Computed values

compound	symmetry	method	result
Zn3CdS4	Amm2	SevenNet-l3i5 (machine-learned potential)	unit-cell volume 363.9 Å³; number of atoms in the cell 16
Al₃Ga₄Zn	Cm	PBE	volume of the unit cell 314.3 Å³; number of atoms in the cell 16
Ge₄STe₃	R3m	HSE06	volume of the unit cell (hexagonal axes) 643.0 Å³; number of formula units Z 3
HfPt₂Zn	Fm-3m	r2SCAN	cell volume 260.8 Å³; number of formula units Z 4
ZnSe	Fm-3m	r2SCAN	cell volume (8 atoms) 150.3 Å³
Sc3Fe2Ge3	Cmcm	r2SCAN	volume of the unit cell 546.6 Å³; number of atoms in the cell 32; volume per atom 17.08 Å³
Cu₅Fe₄Ge₄Pr	I4/mcm	PBE	unit cell volume (Z = 4) 803.6 Å³
Ag₃C₂O₆	P-1	r2SCAN+rVV10	cell volume 138.6 Å³; number of formula units Z 1; volume per atom 12.60 Å³
Cd₂Lu₂O₅	Cmcm	HSE06	conventional cell volume (Z = 4) 480.6 Å³
BaO₉V₄	P4/n	r2SCANh	cell volume 409.6 Å³; number of atoms in the cell 28
gallium phosphide	R-3m	LAK	volume of the conventional unit cell (hexagonal axes, Z = 6) 254.9 Å³
MgZnO2	R-3m	MACE-MPA-0 (machine-learned potential)	cell volume V (hexagonal axes, 12 atoms) 118.8 Å³
GaNiSr₂	R3m	r2SCAN+rVV10	unit cell volume (hexagonal axes, 12 atoms) 376.3 Å³; volume per atom 31.36 Å³
Cd₂NiSe₄Zn	Pm	MACE-MPA-0 (machine-learned potential)	unit cell volume 204.3 Å³; number of formula units Z 1
CuSe	Pmmn	LDA	conventional cell volume 68.17 Å³; number of atoms in the cell 4
Cs2Fe2O3Se	R32	r2SCAN	unit cell volume (hexagonal axes, 24 atoms) 547.7 Å³